Simulation summary

HSE06 + SOC gives mobile holes (h⁺) in SrGa₂S₄ (strontium thiogallate) (#66) a (S²σ/τ)_max at T = 300 K of 18 ×10¹⁰ W/(m K² s), a (S²σ/τ)_max at T = 600 K of 36 ×10¹⁰ W/(m K² s) and a (S²σ/τ)_max at T = 900 K of 50 ×10¹⁰ W/(m K² s).